| Crystal | Space group | Theory | Result | experiment |
|---|---|---|---|---|
| orthorhombic TiHfCuS4 | #74 | r2SCAN | energy above hull 7 meV/atom; cohesive energy 5.27 eV/atom; states at Fermi level 0.33 per eV per atom; unenhanced Sommerfeld coefficient 5.39 mJ/(mol K²); density 5.25 g/cm³; formation energy with spin-orbit coupling -1.445 eV/atom | - |
| monoclinic In2PtBa6 | #14 | r2SCAN | energy above hull 31 meV/atom; cohesive energy 3.02 eV/atom; states at Fermi level 0.57 per eV per atom; unenhanced Sommerfeld coefficient 12.06 mJ/(mol K²); density 4.83 g/cm³; formation energy with spin-orbit coupling -0.488 eV/atom | - |
| nevskite (BiSe) | P-3m1 | r2SCAN+rVV10 | energy above hull 5 meV/atom; cohesive energy 2.98 eV/atom; states at Fermi level 0.06 per eV per atom; unenhanced Sommerfeld coefficient 0.26 mJ/(mol K²); density 7.96 g/cm³; formation energy with spin-orbit coupling -0.289 eV/atom | density = 7.98 g/cm³, formation enthalpy = -48.1 kJ/mol (298.15 K, direct synthesis calorimetry) |
| tetragonal Pd12Mn3Y | #123 | r2SCAN | energy above hull 16 meV/atom; cohesive energy 4.42 eV/atom; states at Fermi level 0.77 per eV per atom; unenhanced Sommerfeld coefficient 29.0 mJ/(mol K²); density 10.28 g/cm³ | - |